First-principles data

According to r2SCAN+rVV10, Zr₅Te₆(11-20) (P-3m1)/dinickel silicide (100) (Pnma) has a work of separation of 2.72 J/m², a shortest distance across of 2.45 Å and a contact potential of -0.780 eV.

According to r2SCAN+rVV10, ruthenium diboride (110) (Pmmn)/strontium yttrium oxide (001) (Pnma) (remark: this method failed a lab check: work of separation) has a work of separation of 1.95 J/m².

At the r2SCAN+rVV10 level, iridium(100) (Fm-3m)/barium stannate (100) (Pm-3m), coincidence cell 2 (remark: this method failed a lab check: work of separation) shows a work of separation of 2.32 J/m².

At the r2SCAN+rVV10 level, Fm-3m Rb2Se(110) on P-4m2 AlInP2(112) [zincblende (110)] shows a work of separation of 0.714 J/m², a shortest distance across of 2.42 Å and an interface dipole of -2.73 eV.